silver hexafluorotantalate (AgTaF6) (P42/mcm, #132); GGA-PBEsol; stiffness matrix element C11 50.98 GPa; stiffness matrix element C12 32.12 GPa; stiffness matrix element C13 27.43 GPa; stiffness matrix element C33 46.30 GPa; stiffness matrix element C44 -2.74 GPa
MnPt3 (I4/mmm, #139); r²SCAN; plasma frequency 3.56 eV; root-mean-square Fermi velocity 3.44 ×10⁵ m/s; resistivity–mean free path product (ρλ) 14.9 ×10⁻¹⁶ Ω m²; lowest Drude plasma frequency 1.61 eV; maximum plasma frequency 4.21 eV; product of resistivity and electron mean free path along the most favourable axis 10.9 ×10⁻¹⁶ Ω m²
Ta2Pd3Se8 (Pbam, #55), point defect Se_i, under the most favorable growth conditions for the defect; r2SCAN with HSE06 band edges; defect formation energy ΔHD,q (q = +2, EF = EV) 1.00 eV; defect formation energy ΔHD,q (q = +1, EF = EV) 1.04 eV; defect formation energy ΔHD,q (q = 0, EF = EV) 1.15 eV; defect formation energy ΔHD,q (q = -1, EF = EV) 2.81 eV
RaSrTe2 (R-3m); r2SCAN+rVV10; NN Sr–Te separation 3.38 Å; NN Ra–Te separation 3.57 Å